Computed values

crystal  symmetry  theory  E_above_hull [meV/atom]  cohesive energy [eV/atom]  N(E_F) [per eV per atom]  unrenormalized Sommerfeld coefficient γ_0 [mJ/(mol K²)]  theoretical density [g/cm³]  formation energy with SOC [eV/atom]
Mg2Au4Sn  C2/m  r2SCAN  75  3.27  0.26  4.34  12.26  -0.360
TlMgLa  P-62m  r2SCAN  0.0  3.06  0.08  0.57  7.10  -0.528